Computed values

Calculations on Fm-3m ZrN(100) on Pnma BaCO3(001) with r²SCAN+rVV10 yield a shortest interfacial contact distance of 2.37 angstrom and a potential step due to the interface dipole of 2.45 eV.

With SevenNet-0 (machine-learned potential), we obtain for MgHfIrZn in F-43m a volume per atom of 17 Å3/atom.

Calculations on Ga₆AlInSe₄S₄ in Cm with rev-vdW-DF2 yield a volume per atom of 24 Å3/atom.

With DFT-r2SCAN, we obtain for NASICON-type BaZr₄(PO₄)₆ a bulk modulus B of 57.1 GPa.